Formula & Space group & Case & Functional & Remark & Energy of formation [eV per atom] \\
\hline
AgMo3 & P4/mmm, tetragonal & - & LAK & doubtful: it includes the strain energy of another functional's geometry & 0.6 \\
LaAuGe & P6_3mc, hexagonal & - & DFT (PBEsol) & - & -0.9 \\
Cs5AuSe2 & Cm, monoclinic & - & HSE06 hybrid DFT & - & -0.9 \\
Th2Sb & I4/mcm, tetragonal & - & r2SCAN meta-GGA & - & -0.7 \\
FeTa2Se6 & Cmcm & - & r2SCAN+rVV10 & - & -0.7 \\
cesium heptafluorotungstate(VI) & R3m, rhombohedral & - & PBE0 & - & -2.9 \\
ordered Na0.5Li1.5SO4 & P1, triclinic & - & HSE06 hybrid DFT & - & -1.9 \\
SbB3S6 & P-1, triclinic & - & r2SCAN meta-GGA & - & -0.4 \\
ZrNi3B2 & P6/mmm, hexagonal & - & r2SCAN meta-GGA & - & -0.5 \\
RbCa2InI6 & P2_1/m, monoclinic & - & r2SCAN+rVV10 & - & -1.6 \\
ScInP2S6 & P-3, trigonal & - & HSE06+D3 & - & -0.7 \\
monoclinic potassium hexabromotellurate(IV) & P2_1/c, monoclinic & - & r2SCAN+rVV10 & - & -1.2 \\
Hg3I & Fdd2, orthorhombic & - & r2SCAN+rVV10 & - & -0.1 \\
OsAl3 & P6_3/mmc, hexagonal & - & DFT (PBE) & - & -0.4 \\
ordered ScGa0.5Al0.5O3 & P-6m2, hexagonal & - & r2SCAN+rVV10 & - & -3.3 \\
Mo2Te3S & Cm & no spin & r2SCAN+D4 & - & -0.4 \\